compound; space group; theory; result
La3IrPt2Zn3; P-62m; r²SCAN; incompressibility 90 GPa
Rb2Pt3PuO12; R-3m; HSE; calculated spin-resolved band gap (one channel) 2.53 eV